1. ordered Hg0.45Cd0.45Zn0.1Te0.2S0.8 [P2, monoclinic]: HSE06 hybrid DFT calculated lowest direct bandgap 1.07 eV, calculated band gap in the presence of spin-orbit coupling 0.96 eV
2. TaRu2 [Cmmm]: PET-OMat-S (machine-learned potential) formation energy per atom -0.24 eV/atom
3. Ba2AuO2F [R-3m]: r2SCAN meta-GGA formation energy per atom -2.55 eV/atom
4. diamond-cubic silicon, helium hopping between interstitial positions, charge state 0: HSE06 hybrid DFT energy barrier for migration in three dimensions 0.73 eV
5. borcarite Ca4Mg[B4O6(OH)6](CO3)2: r²SCAN+rVV10 shifted to the HSE06 gap static refractive index n(0) 1.64, clamped-ion dielectric permittivity ε(∞) 2.68, refractive index at 589 nm 1.65, birefringence in the long-wavelength limit 0.068, Δn at 589 nm 0.072, Vd 75
6. RbGeP [Cm, monoclinic]: r²SCAN + SOC r2SCAN band gap with spin-orbit coupling 2.30 eV
7. NiRhAl2 [I-4m2]: DFT (PBEsol) average DOS within approximately ±0.2 eV of the Fermi level 0.491 states/eV per atom, average band velocity magnitude at EF 4.651 10⁵ m/s, elastic stiffness c11 214.8 GPa, elastic stiffness c12 225.6 GPa, elastic stiffness c13 122.6 GPa, elastic stiffness c33 275.1 GPa
8. CaMgSiO4 (calcium magnesium orthosilicate) [Pnma, orthorhombic]: r2SCAN meta-GGA NN Si–O separation 1.62 Å, NN Mg–O separation 1.98 Å, NN Ca–O separation 2.27 Å